Pb2GeTeSe2 in P3m1 / r2SCAN+rVV10 / frequency of the lowest Γ-point optical mode: 40 cm-1 / highest optical phonon frequency for q → 0 including the nonanalytic term: 167 cm-1
ScTe2O5Cl in P-1 / r2SCAN+rVV10 / frequency of the lowest Γ-point optical mode: 32 cm-1 / highest optical phonon frequency for q → 0 including the nonanalytic term: 955 cm-1 / smallest principal static dielectric constant: 9.50
mercurous bromide in I4/mmm / r2SCAN+rVV10 / frequency of the lowest Γ-point optical mode: 37 cm-1 / highest optical phonon frequency for q → 0 including the nonanalytic term: 209 cm-1 / mean infrared-active phonon frequency: 57 cm-1
LiAu2I3 in Fmmm / r2SCAN+rVV10 / frequency of the lowest Γ-point optical mode: -12 cm-1 / highest optical phonon frequency for q → 0 including the nonanalytic term: 235 cm-1